[r2SCAN] GaAl2N3 (P4/nmm), at 5 GPa: wavenumber of the lowest-lying optical phonon at the Brillouin zone centre (negative if imaginary) = 155.2 cm-1, average lattice thermal conductivity at 300 K = 26.83 W/(m·K), κ_ph(300 K) perpendicular to the c axis = 30.49 W/(m·K), c-axis lattice thermal conductivity at 300 K = 19.51 W/(m·K), average lattice thermal conductivity of the isotopically pure crystal at 300 K = 27.02 W/(m·K)
[CHGNet 0.3.0+D3(BJ) (machine-learned potential)] SiH3I (Pmn2_1), pressure: 4.5 GPa: wavenumber of the lowest-lying optical phonon at the Brillouin zone centre (negative if imaginary) = 57.53 cm-1
[PBEsol] Na2SrPbBr6 (R3): wavenumber of the lowest-lying optical phonon at the Brillouin zone centre (negative if imaginary) = 40.52 cm-1, ⟨ε_∞⟩ = 3.511, long-wavelength refractive index n_∞ averaged over polarisation directions = 1.874, Δn (n_e − n_o) = -0.007
[MACE-MPA-0 (machine-learned potential)] Ca2MgSnN (P4/mmm): wavenumber of the lowest-lying optical phonon at the Brillouin zone centre (negative if imaginary) = -35.02 cm-1
[HSE06] LiMgLaPd2 (I-4m2), uniaxial strain ε = +1.6% along [100]: wavenumber of the lowest-lying optical phonon at the Brillouin zone centre (negative if imaginary) = 78.47 cm-1
[r2SCAN] CaYPd2 (P4/mmm): wavenumber of the lowest-lying optical phonon at the Brillouin zone centre (negative if imaginary) = 86.93 cm-1
[r2SCAN] ReRh2 (Cmcm): wavenumber of the lowest-lying optical phonon at the Brillouin zone centre (negative if imaginary) = 101.0 cm-1
[SevenNet-l3i5 (machine-learned potential)] LaScO2 (R-3m): wavenumber of the lowest-lying optical phonon at the Brillouin zone centre (negative if imaginary) = 80.91 cm-1
[SevenNet-0 (machine-learned potential)] RbLaHgBr6 (P312), pressure: 1 GPa: wavenumber of the lowest-lying optical phonon at the Brillouin zone centre (negative if imaginary) = 18.04 cm-1
[r²SCAN+D3(BJ)] MgLa2SiO6 (R-3): wavenumber of the lowest-lying optical phonon at the Brillouin zone centre (negative if imaginary) = 42.10 cm-1, ⟨ε_∞⟩ = 4.371, long-wavelength refractive index n_∞ averaged over polarisation directions = 2.091, Δn (n_e − n_o) = -0.016
[PET-OMAD-S (machine-learned potential)] La4RuZn2 (C2/m): wavenumber of the lowest-lying optical phonon at the Brillouin zone centre (negative if imaginary) = 37.10 cm-1
[r2SCAN] Pb4CdSTe4 (R3m), [11-20], [1-100] shear strain component = +3.6%: wavenumber of the lowest-lying optical phonon at the Brillouin zone centre (negative if imaginary) = 22.70 cm-1
[r²SCAN+D3(BJ)] RbHS (Cmcm): wavenumber of the lowest-lying optical phonon at the Brillouin zone centre (negative if imaginary) = 51.33 cm-1, ⟨ε_∞⟩ = 2.755, long-wavelength refractive index n_∞ averaged over polarisation directions = 1.660
[rVV10] Cu2TeF6 (R-3): wavenumber of the lowest-lying optical phonon at the Brillouin zone centre (negative if imaginary) = -51.50 cm-1
[HSE06] PdAuZn (I4mm), +1.5% biaxial strain in the (001) plane: wavenumber of the lowest-lying optical phonon at the Brillouin zone centre (negative if imaginary) = 101.3 cm-1
[Hartree-Fock] LiAgGa2Te4 (I-4), +3.6% uniaxial strain along [110]: wavenumber of the lowest-lying optical phonon at the Brillouin zone centre (negative if imaginary) = 42.16 cm-1
[EAM (force field)] Ta2PtPd (Amm2): wavenumber of the lowest-lying optical phonon at the Brillouin zone centre (negative if imaginary) = -29.13 cm-1
[PBEsol] NaLiAgBi (F-43m), in the NaLiAgSb lattice: wavenumber of the lowest-lying optical phonon at the Brillouin zone centre (negative if imaginary) = 97.90 cm-1
[PBEsol] ordered ZrGe0.5Si0.5O4 (C2/m): wavenumber of the lowest-lying optical phonon at the Brillouin zone centre (negative if imaginary) = 55.67 cm-1
[PBEsol] ordered MgSe0.5Te0.5 (R-3m): wavenumber of the lowest-lying optical phonon at the Brillouin zone centre (negative if imaginary) = 78.71 cm-1, ⟨ε_∞⟩ = 7.940, long-wavelength refractive index n_∞ averaged over polarisation directions = 2.818
[r2SCAN] Mg2Zn3S4Te (R3m), -0.75% biaxial strain in the (0001) plane: wavenumber of the lowest-lying optical phonon at the Brillouin zone centre (negative if imaginary) = 29.41 cm-1
[AM05] α-Li3N, (0001) biaxial strain, ε = +2%: wavenumber of the lowest-lying optical phonon at the Brillouin zone centre (negative if imaginary) = -34.84 cm-1
[PET-OMAD-S (machine-learned potential)] W3Zn2CdGe6 (Fmmm): wavenumber of the lowest-lying optical phonon at the Brillouin zone centre (negative if imaginary) = -43.94 cm-1
[MACE-MPA-0 (machine-learned potential)] NbAgAu (P6_3/mmc): wavenumber of the lowest-lying optical phonon at the Brillouin zone centre (negative if imaginary) = 28.75 cm-1